Simulation summary

Within r2SCAN, Hf7SnO [P3m1] is found to have a bulk modulus of 129 GPa.

CaPtF6 [P-31c] (at 300 K) was studied in r2SCAN, where its lattice thermal conductivity (a) equals 1.6 W/(m K), its lattice thermal conductivity (b) equals 1.6 W/(m K) and its lattice thermal conductivity (c) equals 3.1 W/(m K).

a-Hf12Nb9.7Y9.7Si2O66.7 was studied in r²SCAN+rVV10 (remark: a learned potential made the glass; this method failed its lab check; its conductivities tend to be low), where its Allen-Feldman thermal conductivity at 300 K equals 0.819 W/(m K) and its thermal diffusivity at 300 K equals 0.337 mm²/s.

Within r²SCAN+U, trigonal Tc2NiSr3O9 [P-3m1, #164] is found to have a plasma frequency of 0.44 eV, a rms Fermi velocity of 0.74 ×10⁵ m/s, a resistivity times mean free path of 219 ×10⁻¹⁶ Ω m², a lowest plasma frequency of 0.33 eV, a highest plasma frequency of 0.48 eV and a resistivity times mean free path along best axis of 194 ×10⁻¹⁶ Ω m².

trigonal Hg2CaAs2 [P-3m1, #164] was studied in r2SCAN, where its shear modulus equals 20 GPa and its Young's modulus equals 53 GPa.

Within r2SCAN, tetragonal BiAg5F8 [I-4, #82] is found to have a distance to the next valence band of 0.13 eV.

Within HSE06, Al on Ga's site next to a vacancy of In in InGaZnO4 [P2/m] (an ordered alloy) (remark: the host may rearrange around Al_Ga–v_In(0); Al_Ga–v_In can rearrange into a lower defect; shallow levels aren't counted) is found to have a highest stable charge of 0 e.

Within r²SCAN+rVV10, a fcc Cu (100)/tetragonal AlGaAs2 (001) [zincblende (100)] stack is found to have a shortest distance across of 2.42 Å and an interface dipole of 0.174 eV.